Ba3Y2MoO9 [P-3m1] was studied in r²SCAN shifted to the HSE06 gap, where its direct absorption edge (α = 1 μm⁻¹) equals 3.43 eV, its calculated energy difference ΔE (absorption onset minus band gap) equals 0.27 eV, its direct absorption edge (α = 10 μm⁻¹) equals 3.87 eV, its absorption coefficient at 589 nm from direct transitions equals 0.00 per μm and its ideal solar cell efficiency η (thickness L = 0.5 μm, direct absorption) equals 1.4 %.
tetragonal In2PtPdCa [P4/nmm] was studied in r²SCAN, where its volume-specific absorption cross-section σ_abs/V of a small sphere in H₂O (400–700 nm) equals 29 μm²/μm³ and its volume-specific absorption cross-section σ_abs/V of a small sphere in H₂O (700–1350 nm) equals 4.4 μm²/μm³.
The (100) surface of Hg2Ge2AsP3 [C2] (ending in half a plane of P over HgGe) was studied in r²SCAN, where its surface energy equals 0.7 J/m².
Within HSE06+D3, MgS [F-43m] is found to have a calculated band gap of 4.7 eV.
La5PtIn2 [Pbam] was studied in r²SCAN, where its shear modulus G equals 14.5 GPa, its modulus of elasticity in tension equals 39.2 GPa, its Poisson ratio equals 0.35, its crystallographic density Dx equals 7.13 g cm⁻³, its incompressibility K equals 39.7 GPa and its universal elastic anisotropy index equals 2.8.
Within r²SCAN, tetragonal InRh5Ti4 [P4/mmm] is found to have a bulk elastic modulus of 187 GPa.
SrRh2Al3 [Cmcm] was studied in r²SCAN, where its shear modulus G equals 46.0 GPa, its modulus of elasticity in tension equals 120 GPa, its Poisson ratio equals 0.30, its crystallographic density Dx equals 5.48 g cm⁻³, its incompressibility K equals 96.8 GPa and its universal elastic anisotropy index equals 1.1.
Sr3Mg8Zn3 [Immm] was studied in r²SCAN, where its ħω_p equals 4.02 eV, its root-mean-square Fermi velocity equals 5.87 ×10⁵ m/s, its ρ·λ equals 19.1 ×10⁻¹⁶ Ω m², its ħω_p,min equals 3.49 eV, its Drude plasma energy (maximum over directions) equals 4.30 eV and its ρλ product along the best axis equals 16.8 ×10⁻¹⁶ Ω m².
amorphous AlBOx (Al:B = 57:43) was studied in r²SCAN+rVV10 (remark: a learned potential made the glass), where its harmonic specific heat at 100 K equals 0.263 J/(g K), its harmonic specific heat at 150 K equals 0.434 J/(g K), its harmonic specific heat at 200 K equals 0.586 J/(g K), its harmonic specific heat at 250 K equals 0.716 J/(g K), its harmonic specific heat at 300 K equals 0.824 J/(g K) and its harmonic specific heat at 400 K equals 0.986 J/(g K).
Within r²SCAN+rVV10, orthorhombic YGe(111) covered by hexagonal WN(10-10) is found to have a separation work of 1.77 J/m², a shortest nearest-neighbor distance across the interface of 2.34 Å and a contact potential difference (CPD) of 1.34 eV.
Within r²SCAN, cubic AlPtCoTi [F-43m] is found to have a reflectivity for light of wavelength 450 nm of 49 %, a reflectivity for light of wavelength 550 nm of 53 %, a reflectivity for light of wavelength 633 nm of 48 % and a reflectivity for light of wavelength 650 nm of 48 %.
Within r²SCAN, tetragonal ZnIr2Mg6 [P4_2/mnm] is found to have a real part of the dielectric function at 633 nm of -5.3 and an imaginary part of the dielectric constant at a wavelength of 633 nm of 15.